DFT results

At the PBE+D3(BJ) level, a free-standing 2D crystal of trigonal Hf4SeS3Te4 [#156] (layer count 1) shows a cleavage energy of 0.4 J/m2. According to PBEsol, CuAu-I ordered GaInAs2 [#115] has a mass density of 5.476 g cm⁻³, an average distance from each atom to its closest neighbor of 2.512 Å, an a-axis lattice constant of 4.146 Å, a c-axis lattice parameter of 5.900 Å and a shortest interatomic distance involving Ga of 2.478 Å.